{"formula": "tetragonal Ca2IrPd3Sb4", "sg": "P-4m2", "xc": "r2SCAN", "cell volume per atom [A^3/atom]": 22.3}
{"formula": "orthorhombic Ca2Pd2Ag", "sg": "Immm", "case": "(001) face, Ca-terminated, with Pd2Ag beneath", "xc": "r2SCAN", "surface energy σ [J m⁻²]": 0.90}
{"formula": "trigonal InGa3N2As2", "sg": "P3m1", "xc": "MS-PBEl", "E_f [eV atom⁻¹]": 0.09}
{"formula": "hexagonal BaRh3B2", "sg": "P6/mmm", "xc": "r2SCAN", "Ba-5d N(E_F) per eV per Ba atom": 0.18, "Rh-4d N(E_F) per eV per Rh atom": 0.29, "B-2p N(E_F) per eV per B atom": 0.23}
{"formula": "monoclinic IGZO", "sg": "P2/m", "case": "defect pair of Ga on the Zn site and Sn incorporated on the In sublattice (Ga_Zn–Sn_In), atomically ordered alloy", "xc": "r2SCAN", "association energy (energy released on pairing) for Ga_Zn⁺¹ + Sn_In⁺¹ -> (Ga_Zn-Sn_In)⁺² [eV]": -0.33}
{"formula": "Hg(AsF6)F", "sg": "P21/c", "xc": "r²SCAN+rVV10", "energy above the ground-state hull [meV atom⁻¹]": 0.0, "crystal binding energy relative to isolated atoms [eV atom⁻¹]": 3.22, "theoretical density [g/cm^3]": 5.39, "formation energy per atom including spin-orbit coupling [eV atom⁻¹]": -2.099}
{"formula": "monoclinic CuBi2CrO6", "sg": "C2/m", "xc": "r2SCAN", "E_f [eV atom⁻¹]": -1.37}
{"formula": "rhombohedral magnesium sulfite", "sg": "R-3", "xc": "r2SCAN", "m_e* in the ab plane [m_e]": 30, "electron effective mass m_e* along the c direction [m_e]": 2.9}